crystal & symmetry & system & theory & remark & result \\
\hline
hexagonal BiZr$_2$Sb & P6$_3$/mmc & - & r2SCAN+rVV10 & - & electronic density of states N(E$_F$) with SO coupling 0.36 per eV per atom \\
tetragonal SiGe & I$\bar{4}$ & - & r²SCAN & - & cell volume per atom 21 Å3/atom \\
tetragonal Rh$_5$TiHf$_4$ & P4/mmm & - & r²SCAN & - & main component V$_{zz}$ of the EFG tensor at Ti 0.25 ×10²¹ V/m²; asymmetry parameter η of the Ti EFG tensor 0.00; magnitude of C$_Q$(Ti) 1.49 MHz; frequency of the uppermost Ti NQR line 0.320 MHz \\
Si2(CN2)N2 & Aea2 & O on N's site, site 8b at 0.03 0.09 0.06 & HSE06 & - & (+1/0) level relative to the valence band maximum 2.81 eV; (+1/0) level's depth below the conduction band minimum 2.98 eV; (0/−1) level relative to the valence band maximum 3.88 eV; (0/−1) level's depth below the conduction band minimum 1.91 eV \\
(0001) rhombohedral NiPd$_3$Sb$_8$ surface & R$\bar{3}$ & 11.1 Å slab & HSE06 & - & electron work function 4.6 eV \\
hexagonal SnSrSi$_3$O$_9$ & P$\bar{6}$c2 & missing Sr atom ($\mathrm{v_{Sr}}$) & HSE06 & further charges may be stable & (−1/−2) level relative to the valence band maximum 1.09 eV; (−1/−2) level's depth below the conduction band minimum 4.64 eV \\
C2H8Cl2CuN4 & C2/c & (11-1) surface, ending in 3 N over H2N, from the bulk band edges & HSE06 & - & surface ionization energy 7.3 eV \\
Ta2Nb4C3 & Cm & Mo substituting for Nb (site 4 of 4), 1 in 12 & GGA-PBEsol & - & energy of substitution 0.5 eV \\
(201) monoclinic VTiMnSe$_2$S$_2$ surface & Cm & terminated by a half layer of Mn over S & r²SCAN & - & averaged surface energy E$_{surf}$ 0.56 J m⁻²; mean tensile surface stress averaged over in-plane directions 0.3 N/m \\
delafossite PtCoO$_2$(01$\bar{1}$2) deposited on orthorhombic CaSO$_4$(100) & - & - & r2SCAN+rVV10 & this method failed a lab check: work of separation & work per unit area to separate the interface into two free surfaces 0.938 J m⁻² \\
tetragonal CdCs$_3$Cl$_5$ & I4/mcm & - & r2SCAN+rVV10 & - & m$_e$* (DOS) 0.55 mₑ; effective conduction band density of states (300 K) 1e+19 cm^-3; ΔE to next CB 0.80 eV; effective mass (holes) 3.9 mₑ; hole DOS effective mass 15 mₑ; N$_v$ at room temperature 1.5e+21 cm^-3 \\
triclinic C$_{24}$H$_{24}$N$_2$O$_{12}$ & P$\bar{1}$ & - & r2SCAN+rVV10 & - & valence-band separation E$_{v1}$ − E$_{v2}$ 0.00 eV \\
orthorhombic In$_9$Ir$_4$La$_{11}$ & Cmmm & - & r²SCAN & - & ρλ product along the least favorable axis 50.7 ×10⁻¹⁶ Ω m² \\
Ag12Cd5HfSn5TcTe12Se12 & C2 & - & r2SCAN+rVV10 & - & density 5.97 g/cm3; energy above the lowest-energy combination of other phases 133 meV atom⁻¹; cohesive energy (E$_{coh}$) 3.15 eV/atom; D(E$_F$) 0.00 per eV per atom \\
hexagonal Ga$_4$Pd$_2$Ba$_3$ & P$\bar{6}$m2 & - & r²SCAN & - & minimum Ga–Ga interatomic distance 2.54 angstrom; Pd–Ga nearest-neighbor distance 2.54 angstrom; minimum Pd–Pd interatomic distance 2.54 angstrom; Ba–Pd nearest-neighbor distance 3.39 angstrom; Ba–Ga nearest-neighbor distance 3.54 angstrom \\
NiFeBr6 & C2/m & - & HSE06 & - & computed E$_{gap}$ 0.0 eV \\
orthorhombic AgRbCsP & Ama2 & - & r²SCAN & - & ΔH$_f$ -0.4 eV/atom \\
hexagonal RhMg$_3$ & P6$_3$/mmc & - & r²SCAN & - & Mg–Rh nearest-neighbor distance 2.64 angstrom \\
tetragonal NaCu$_2$CmF$_8$ & I422 & - & r2SCAN+U & - & main component V$_{zz}$ of the EFG tensor at Na 0.22 ×10²¹ V/m²; asymmetry parameter η of the Na EFG tensor 0.00; magnitude of C$_Q$(Na) 0.545 MHz; frequency of the uppermost Na NQR line 0.273 MHz; main component V$_{zz}$ of the EFG tensor at Cu -16.0 ×10²¹ V/m²; asymmetry parameter η of the Cu EFG tensor 0.04 \\
orthorhombic PdGe(111) deposited on orthorhombic KCuO$_2$(010) & - & - & r2SCAN+rVV10 & - & shortest nearest-neighbor distance across the interface 2.15 angstrom; interface dipole potential step ΔV 2.49 eV \\
SrPb & Cmcm & (010) surface, ending in Sr over Pb & r²SCAN & - & outward relaxation of surface Sr atoms relative to the slab center -0.12 angstrom \\
trigonal Sn$_2$Ni$_2$ScLa & P$\bar{3}$m1 & - & r²SCAN & - & ΔH$_f$ -0.7 eV/atom \\
Y2Ge2O7 & P43212 & - & r²SCAN & - & ΔH$_f$ -2.9 eV/atom \\
tetragonal ZnCu$_3$Ca$_2$Ge$_4$ & P$\bar{4}$m2 & - & r²SCAN & - & Cu–Ge nearest-neighbor distance 2.39 angstrom; Zn–Ge nearest-neighbor distance 2.51 angstrom; Ca–Ge nearest-neighbor distance 3.12 angstrom \\